Simulation summary

compound & space group & functional & result \\
\hline
hexagonal Pd2HfGa & P6_3/mmc, hexagonal & r²SCAN & palladium 4d occupation number per atom 9.2; band center ε_4d − E_F of occupied Pd states -3.84 eV; hafnium 5d occupation number per atom 2.7; band center ε_5d − E_F of occupied Hf states -2.65 eV; gallium 4s occupation number per atom 1.2; band center ε_4s − E_F of occupied Ga states -6.93 eV \\
monoclinic AgTeSeBr & P2_1/c, monoclinic & r2SCAN+rVV10 & silver 4d occupation number per atom 9.9; normalized first moment of the occupied Ag 4d projected density of states about the VBM -3.10 eV; tellurium 5s occupation number per atom 1.9; normalized first moment of the occupied Te 5s projected density of states about the VBM -10.92 eV; tellurium 5p occupation number per atom 3.8; normalized first moment of the occupied Te 5p projected density of states about the VBM -2.99 eV \\
tetragonal Ba5Ag2Sn & I4/mcm, tetragonal & r²SCAN & tin 5p occupation number per atom 4.4; band center ε_5p − E_F of occupied Sn states -1.23 eV \\
tetragonal Sr4Mg3Al & P4/mmm, tetragonal & r²SCAN & aluminum 3p occupation number per atom 2.9; band center ε_3p − E_F of occupied Al states -1.04 eV \\